[r²SCAN] lithiotantite (LiTa3O8): hole polaron level above the VBM = 2.17 eV, hole self-trapping energy = 0.77 eV